Calculated properties

## PuNi3-type PrNi3
DFT (r2SCAN) results
unit cell volume (hexagonal axes): 536.8 Å³
number of formula units Z: 9

## Cs2SnAs2 (Ibam, No. 72)
DFT-PBE results
unit cell volume (Z = 4): 834.4 Å³

## L21 Ni2HfAl
r2SCAN+D4 results
unit cell volume: 219.2 Å³
number of formula units Z: 4

## ZrFeAl (Imma, No. 74)
DFT (r2SCAN) results
unit cell volume: 194.2 Å³
number of formula units Z: 4